Computed values

At the r²SCAN+rVV10 level, SrSnSb (Cmcm, #63) shows an electric field gradient V$_{zz}$ at Sr of 1.92 ×10²¹ V/m², an EFG asymmetry parameter η at the Sr site of 0.67, a Sr quadrupolar coupling magnitude of 14.2 MHz, a Sr NQR frequency ν$_{NQR}$ (highest line) of 2.27 MHz, an electric field gradient V$_{zz}$ at Sn of 12.4 ×10²¹ V/m² and an EFG asymmetry parameter η at the Sn site of 0.41. According to r²SCAN, V$_{3}$W$_{3}$Sn$_{2}$ (R32, #155) has an electric field gradient V$_{zz}$ at V of -3.88 ×10²¹ V/m², an EFG asymmetry parameter η at the V site of 0.06, a V quadrupolar coupling magnitude of 4.88 MHz, a V NQR frequency ν$_{NQR}$ (highest line) of 1.04 MHz, an electric field gradient V$_{zz}$ at W of -6.64 ×10²¹ V/m² and an EFG asymmetry parameter η at the W site of 0.78. According to r²SCAN+rVV10, Ba$_{2}$YIn$_{2}$Bi$_{4}$ (C2/m, #12) has an electric field gradient V$_{zz}$ at In of 7.27 ×10²¹ V/m², an EFG asymmetry parameter η at the In site of 0.93, an In quadrupolar coupling magnitude of 136 MHz and an In NQR frequency ν$_{NQR}$ (highest line) of 20.9 MHz. At the r²SCAN level, YZrAu (P21/m) shows an electric field gradient V$_{zz}$ at Y of 4.38 ×10²¹ V/m², an EFG asymmetry parameter η at the Y site of 0.27, an electric field gradient V$_{zz}$ at Zr of 7.49 ×10²¹ V/m², an EFG asymmetry parameter η at the Zr site of 0.20, a Zr quadrupolar coupling magnitude of 31.9 MHz and a Zr NQR frequency ν$_{NQR}$ (highest line) of 9.48 MHz. According to r²SCAN, SrRhAs (I4$_{1}$md, #109) has an electric field gradient V$_{zz}$ at Sr of -1.63 ×10²¹ V/m², an EFG asymmetry parameter η at the Sr site of 0.08, a Sr quadrupolar coupling magnitude of 12.0 MHz, a Sr NQR frequency ν$_{NQR}$ (highest line) of 2.00 MHz, an electric field gradient V$_{zz}$ at Rh of -5.15 ×10²¹ V/m² and an EFG asymmetry parameter η at the Rh site of 0.11. At the r²SCAN level, Ti3Ir2Au3 (P-62m) shows an electric field gradient V$_{zz}$ at Ti of 5.28 ×10²¹ V/m², an EFG asymmetry parameter η at the Ti site of 0.48, a Ti quadrupolar coupling magnitude of 31.5 MHz and a Ti NQR frequency ν$_{NQR}$ (highest line) of 6.60 MHz. According to r²SCAN+U+rVV10, K$_{2}$HgMnCl$_{6}$ (P$\bar{1}$, #2) has an electric field gradient V$_{zz}$ at K of -1.13 ×10²¹ V/m², an EFG asymmetry parameter η at the K site of 0.13, a K quadrupolar coupling magnitude of 1.65 MHz, a K NQR frequency ν$_{NQR}$ (highest line) of 0.825 MHz, an electric field gradient V$_{zz}$ at Mn of -0.38 ×10²¹ V/m² and an EFG asymmetry parameter η at the Mn site of 0.24. At the r²SCAN level, ScMgFe4 (F-43m) shows an electric field gradient V$_{zz}$ at Sc of 0.00 ×10²¹ V/m², an electric field gradient V$_{zz}$ at Mg of 0.00 ×10²¹ V/m², an electric field gradient V$_{zz}$ at Fe of -8.03 ×10²¹ V/m² and an EFG asymmetry parameter η at the Fe site of 0.00. At the r²SCAN level, Ta$_{2}$WMo$_{6}$ (C2/m, #12) shows an electric field gradient V$_{zz}$ at Ta of -2.92 ×10²¹ V/m², an EFG asymmetry parameter η at the Ta site of 0.48, a Ta quadrupolar coupling magnitude of 224 MHz, a Ta NQR frequency ν$_{NQR}$ (highest line) of 46.8 MHz, an electric field gradient V$_{zz}$ at W of -4.69 ×10²¹ V/m² and an EFG asymmetry parameter η at the W site of 0.05. At the r²SCAN+rVV10 level, InSnS3 (P-31m) shows an electric field gradient V$_{zz}$ at In of -2.22 ×10²¹ V/m², an EFG asymmetry parameter η at the In site of 0.00, an In quadrupolar coupling magnitude of 41.4 MHz, an In NQR frequency ν$_{NQR}$ (highest line) of 6.90 MHz, an electric field gradient V$_{zz}$ at Sn of -12.0 ×10²¹ V/m² and an EFG asymmetry parameter η at the Sn site of 0.00. At the r²SCAN+rVV10 level, Ag2(SO4)F (C2) shows an electric field gradient V$_{zz}$ at Ag of 1.40 ×10²¹ V/m², an EFG asymmetry parameter η at the Ag site of 0.58, an electric field gradient V$_{zz}$ at S of -0.80 ×10²¹ V/m², an EFG asymmetry parameter η at the S site of 0.93, a S quadrupolar coupling magnitude of 1.35 MHz and a S NQR frequency ν$_{NQR}$ (highest line) of 0.765 MHz. According to r²SCAN+rVV10, monoclinic UTl2Cl5F (Cm, no. 8) has an electric field gradient V$_{zz}$ at F of 1.04 ×10²¹ V/m² and an EFG asymmetry parameter η at the F site of 0.10. At the r²SCAN level, CaTaAsO6 (P-31c) shows an electric field gradient V$_{zz}$ at Ca of -0.83 ×10²¹ V/m², an EFG asymmetry parameter η at the Ca site of 0.00, a Ca quadrupolar coupling magnitude of 0.817 MHz, a Ca NQR frequency ν$_{NQR}$ (highest line) of 0.175 MHz, an electric field gradient V$_{zz}$ at Ta of 21.2 ×10²¹ V/m² and an EFG asymmetry parameter η at the Ta site of 0.00. At the r²SCAN level, La$_{2}$MoSiO$_{8}$ (P2$_{1}$/c, #14) shows an electric field gradient V$_{zz}$ at Mo of 7.41 ×10²¹ V/m², an EFG asymmetry parameter η at the Mo site of 0.50, a Mo quadrupolar coupling magnitude of 3.94 MHz, a Mo NQR frequency ν$_{NQR}$ (highest line) of 1.13 MHz, an electric field gradient V$_{zz}$ at Si of 1.57 ×10²¹ V/m² and an EFG asymmetry parameter η at the Si site of 0.18. According to r²SCAN, EuPd$_{2}$Cu$_{3}$ (P6/mmm, #191) has an electric field gradient V$_{zz}$ at Eu of 12.0 ×10²¹ V/m², an EFG asymmetry parameter η at the Eu site of 0.00, a Eu quadrupolar coupling magnitude of 261 MHz, a Eu NQR frequency ν$_{NQR}$ (highest line) of 78.4 MHz, an electric field gradient V$_{zz}$ at Pd of -6.94 ×10²¹ V/m² and an EFG asymmetry parameter η at the Pd site of 0.00. According to r²SCAN+rVV10, Zn3In2F8 (C2/m) has an electric field gradient V$_{zz}$ at In of -8.23 ×10²¹ V/m², an EFG asymmetry parameter η at the In site of 0.09, an In quadrupolar coupling magnitude of 154 MHz and an In NQR frequency ν$_{NQR}$ (highest line) of 25.6 MHz.